DFT results

DFT-r2SCAN predicts that Cu2TiGa (F-43m) has a convex hull distance ΔE_hull of 81 meV/atom, a cohesive energy (E_coh) of 4.03 eV/atom, a DOS at the Fermi level of 0.51 per eV per atom, a bare electronic specific heat coefficient γ of 4.84 mJ/(mol K²) and a density ρ of 7.60 g cm⁻³. DFT-r2SCAN gives Hf3Mn2Ir (P4/mmm) a convex hull distance ΔE_hull of 129 meV/atom, a cohesive energy (E_coh) of 5.82 eV/atom, a DOS at the Fermi level of 0.60 per eV per atom, a bare electronic specific heat coefficient γ of 8.46 mJ/(mol K²), a density ρ of 14.34 g cm⁻³ and a ΔEf with SOC of -0.383 eV/atom.